First-principles data

r²SCAN gives Co5Pd (P4/mmm, #123) a density of 9.45 g/cm³, a cohesive energy of 4.59 eV/atom and a states at Fermi level of 0.88 per eV per atom. GGA-PBE predicts that the (10-11) facet of AuAg2 (P-3m1, #164) (t_film = 4.8 Å) has a density of states within about 0.2 eV of the Fermi level of 0.313 states/eV per atom. an independent-particle absorption spectrum (r²SCAN, shifted to HSE06's gap) predicts that AcCl3 (P63/m, #176) (gap: HSE06, wavelength: 589, thickness: 500) has a Abbe number of 44.0. AFQMC on cohesion (against r²SCAN) gives Be2SiON2 (I-4m2, #119) a correction by AFQMC to the cohesive energy of -0.05 eV per atom. GGA-PBEsol predicts that InGa3Sb4 (P-43m, #215) has a volume of 30 Å³/atom. r²SCAN+D4 predicts that (HF)(ClF) (Cmc21) has a net magnetic moment of 0.0 μB/atom. PET-OMat-S (machine-learned potential) predicts that fcc NbH2 (under uniaxial strain of +1.2% in the [001] direction) has an energy relative to the unstrained cell of 0.488 meV/atom and a uniaxial stress, positive in tension of 1.827 GPa. EAM (force field) predicts that alpha-Zr has a lowest optical phonon at the zone centre (negative if imaginary) of 81.28 cm⁻¹. HSE predicts that Ru3Ga2Ge3 (P-1, #2) has a calculated band gap of 0.3 eV. PBEsol against the same mixture gives CaFeF5 (C2/c, #15) (compare: mixture) an energy in PBEsol above the mixture of its competing phases of 20 meV per atom. GGA-PBEsol gives 2H-Ag a phonon-limited resistivity at 300 K of 2 μΩ cm. Experimentally, Ag (fcc, Fm-3m) has a resistivity of 1.6 μΩ cm (293 K). DD-RSH-CAM with spin-orbit coupling predicts that imiterite Ag2HgS2 has a calculated excess of the least direct gap over the band gap by DD-RSH-CAM of 0.00 eV.